{"compound": "Fe5Ga", "space_group": "C2/m", "method": "r2SCAN meta-GGA", "distance between nearest iron atoms [Å]": 2.43, "nearest-neighbour Fe–Ga distance [Å]": 2.51}
{"compound": "CaFeSn(PO4)3", "space_group": "R3c, rhombohedral", "system": "evaluated at temperature T = 300 K", "method": "r²SCAN+U", "isochoric heat capacity Cv [MJ/(m³ K)]": 2.09}